* SrLaAl4 (R-3m, #166): PBEsol volume of the conventional unit cell (hexagonal axes) 803.2 Å³, number of formula units Z 6, volume per atom 22.31 Å³
* GaSbP2 (P-4m2, #115): LDA volume of the conventional unit cell 95.38 Å³, number of formula units Z 1